{"formula": "Hg4S3Se", "sg": "Pmm2", "xc": "PET-MAD-S 1.6 (machine-learned potential)", "unit cell volume [Å³]": 216.1, "number of formula units Z": 1}
{"formula": "Y3AlIn2O9", "sg": "Cc", "xc": "DFT-PBEsol", "volume of the conventional unit cell (Z = 4) [Å³]": 782.3}
{"formula": "TaPd12In3", "sg": "I4/mmm", "xc": "DFT (r2SCAN)", "conventional cell volume (Z = 2) [Å³]": 505.9}
{"formula": "ScNbNi2Sn2", "sg": "R3m", "xc": "DFT (r2SCAN)", "unit cell volume (hexagonal axes) [Å³]": 659.9, "number of formula units Z": 6, "volume per atom [Å³]": 18.33}
{"formula": "TlIn5Zr2(BO3)8", "sg": "R-3", "xc": "DFT (r2SCAN)", "conventional cell volume (hexagonal axes) [Å³]": 1364, "number of formula units Z": 3}
{"formula": "AgGeTeO6", "sg": "C2", "xc": "DFT (r2SCAN)", "cell volume V (Z = 2) [Å³]": 214.9, "volume per atom [Å³]": 11.94}
{"formula": "Li2BaCdAs2", "sg": "P3m1", "xc": "DFT (r2SCAN)", "unit cell volume (6 atoms) [Å³]": 137.6}
{"formula": "NbV2S5Se", "sg": "P3m1", "xc": "r²SCAN+rVV10", "unit cell volume (Z = 1) [Å³]": 167.7}
{"formula": "WMoPtNi", "sg": "Pmmm", "xc": "DFT (LDA)", "volume of the conventional unit cell (4 atoms) [Å³]": 54.94}
{"formula": "NiPt3Cu8", "sg": "P-3m1", "xc": "BEEF-vdW", "unit cell volume [Å³]": 159.1, "number of formula units Z": 1}
{"formula": "In2GaSeS3", "sg": "P3m1", "xc": "r²SCAN+D3(BJ)", "cell volume [Å³]": 172.6, "number of atoms in the cell": 7, "volume per atom [Å³]": 24.66}
{"formula": "Ba2In5Al3", "sg": "P-4m2", "xc": "DFT (r2SCAN)", "unit cell volume [Å³]": 275.1, "number of atoms in the cell": 10}
{"formula": "KCaCO3F", "sg": "P-6m2", "xc": "PBE+D3(BJ)", "unit cell volume [Å³]": 100.5, "number of formula units Z": 1}
{"formula": "Mg2Cd3ZnS6", "sg": "P2/m", "xc": "PET-OMat-S (machine-learned potential)", "conventional cell volume [Å³]": 238.8, "number of formula units Z": 1, "volume per atom [Å³]": 19.90}
{"formula": "NiRu6Al", "sg": "P4/mmm", "xc": "r²SCAN+rVV10", "unit-cell volume (Z = 1) [Å³]": 105.1}
{"formula": "Ni (nickel)", "sg": "I4/mmm", "xc": "SevenNet-l3i5 (machine-learned potential)", "unit cell volume (2 atoms) [Å³]": 21.66}
{"formula": "CsInO2", "sg": "I-42d", "xc": "r²SCAN+rVV10", "unit cell volume (16 atoms) [Å³]": 328.3}
{"formula": "CdIn5O8", "sg": "F-43m", "xc": "DFT (r2SCAN)", "volume of the unit cell [Å³]": 785.7, "number of atoms in the cell": 56}
{"formula": "Li2TiSiO5", "sg": "P4/nmm", "xc": "r²SCAN+D4", "unit cell volume (Z = 2) [Å³]": 179.8}
{"formula": "Pb2CGe", "sg": "P3m1", "xc": "DFT-PBEsol", "cell volume [Å³]": 97.59, "number of atoms in the cell": 4, "volume per atom [Å³]": 24.40}
{"formula": "RbTl3Br2Cl2", "sg": "R-3m", "xc": "r²SCAN+rVV10", "cell volume (hexagonal axes) [Å³]": 715.0, "number of atoms in the cell": 24}
{"formula": "Cd4ZnS3Se2", "sg": "R3m", "xc": "r²SCAN+SOC", "unit cell volume (hexagonal axes, 30 atoms) [Å³]": 764.4, "volume per atom [Å³]": 25.48}
{"formula": "PbSn3Te4", "sg": "Cmmm", "xc": "DFT-PBEsol", "cell volume V (Z = 2) [Å³]": 506.9}
{"formula": "Ag2Ga2TeSe3", "sg": "C2", "xc": "HISS", "unit cell volume [Å³]": 417.5, "number of formula units Z": 2}